DFT results

formula, space group, system, theory, result
CaCu2S2, "P-3m1, #164", -, r2SCAN meta-GGA, Frohlich binding (hole) 33 meV; Frohlich binding (electron) 19 meV
N4Ti2Zr, "Cmcm, #63", "(130) slab, top layer ZrN, then 2 N", r2SCAN meta-GGA, work function 4.21 eV
GaSe2Tl, "I4/mcm, #140", "(100) slab, 4.0 Å film", WC, surface electron affinity 4.57 eV
CoLa2Si3, "P6/mmm, #191", "(20-21) slab, top layer CoSi3, then 4 La", r2SCAN meta-GGA, surface energy 1.15 J/m2